DFT results

crystal; symmetry; theory; result
AsAl2BN4; Cm; PET-OMAD-S (machine-learned potential); "cell volume 151.0 Å³; number of atoms in the cell 16"
YFeGa4 intermetallic; Pmma; r2SCAN; unit cell volume (12 atoms) 203.9 Å³
CdIn4As4Se; R3m; r2SCAN+rVV10; "unit-cell volume (hexagonal axes) 847.2 Å³; number of atoms in the cell 30; volume per atom 28.24 Å³"
ThMn12-type YFe12; I4/mmm; r2SCAN; "unit cell volume 342.4 Å³; number of formula units Z 2; volume per atom 13.17 Å³"